First-principles data

ordered Ba0.5Sr0.5O2 (C2/m), at 16 GPa
functional: G0W0+BSE
binding energy Eb of the lowest-energy direct exciton: 1.264 eV
optical reflectivity at a wavelength of 589 nm: 9.354 %
index of refraction n for 589 nm light: 1.881